First-principles data

With DFT (r2SCAN), we obtain for Ba2TaO3N [Immm] an elastic constant (C11) of 258 GPa, an elastic constant (C12) of 72.1 GPa, an elastic constant (C13) of 69.5 GPa, an elastic constant (C22) of 280 GPa, an elastic constant (C23) of 58.8 GPa and an elastic constant (C33) of 188 GPa.

With HSE06 + spin-orbit coupling, we obtain for n-type carriers in Hg2CdSe2S [Cmc21] a Seebeck coefficient at 600 K (doping 1e+18 per cm³) of -239 μV/K and a Seebeck coefficient at 600 K (doping 1e+19 per cm³) of -94 μV/K.

Calculations on RbClF [I4/mmm] with DFT (r2SCAN) yield a lattice constant a of 3.981 Å, a lattice constant c of 18.72 Å, a density of 3.133 g/cm³, a mean distance to the nearest neighbour of 2.420 Å and a mean distance from Rb to its 5 nearest neighbours of 2.817 Å.

With r²SCAN with HSE06 band edges, we obtain for the Pb_Bi defect in lutetium bismuth oxide (LuBiO3) [Pnma] (at the allowed chemical potentials that minimize its formation energy) a formation energy with Fermi level at valence band top (charge 0) of 0.84 eV and a formation energy with Fermi level at valence band top (charge -1) of 1.79 eV.